Computed values

Formula  Symmetry  Functional  Lowest Γ-point phonon frequency excluding acoustic modes (imaginary reported as negative) [cm⁻¹]
WPd4  R-3m, No. 166  hybrid DFT (HSE06)  50.63